| crystal | symmetry | functional | result |
|---|---|---|---|
| Zn3GdN3 | P63/mmc, No. 194 | DFT-r2SCAN | number of 2p electrons per nitrogen atom in filled states 4.6; barycentre of the filled part of the N 2p band referenced to the valence band edge E_v -3.09 eV |
| LaPd2Al8 | C2/m | DFT-r2SCAN | number of 3p electrons per aluminum atom in filled states 2.1; normalized first moment of the occupied Al 3p projected density of states about E_F -3.67 eV |